| crystal | symmetry | method | result |
|---|---|---|---|
| Sr4Sb2O | No. 107 | SevenNet-l3i5 (machine-learned potential) | unit cell volume (14 atoms) 437.3 Å³ |
| NaKSe | No. 216 | SevenNet-l3i5+D3(BJ) (machine-learned potential) | volume of the conventional unit cell 375.5 Å³; number of atoms in the cell 12 |
| LaAlIn2O6 | R-3 | SevenNet-0 (machine-learned potential) | cell volume (hexagonal axes) 427.2 Å³; number of formula units Z 3 |
| Rh2FeTa3 | No. 123 | r2SCAN meta-GGA | cell volume (Z = 1) 90.45 Å³ |
| Be4S3O | P-43m | r2SCAN meta-GGA | cell volume (Z = 1) 97.94 Å³; volume per atom 12.24 Å³ |
| wurtzite AlP | No. 186 | DFT-LDA | volume of the conventional unit cell (Z = 2) 80.15 Å³ |
| HgMgSe2 | P3m1 | MACE-MPA-0 (machine-learned potential) | volume of the conventional unit cell 116.3 Å³; number of formula units Z 1 |
| CoP4O12 | No. 15 | r2SCAN+U | unit cell volume 829.6 Å³; number of atoms in the cell 68; volume per atom 12.20 Å³ |